Computed values

Ga2S3 (P63cm) | r²SCAN+rVV10 | minimum interband spacing to the next-higher band over near-edge electron states 0.28 eV | smallest principal value of the conduction-band effective mass tensor 0.30 m_e | effective electron mass m_n* in the direction of largest mass 0.54 m_e | abs(E_c↑ − E_c↓) 0.00 eV | energy of the next band above the CBM at the same k-point, relative to the CBM 0.36 eV | minimum energy spacing between the highest and second-highest valence bands near the band edge 0.00 eV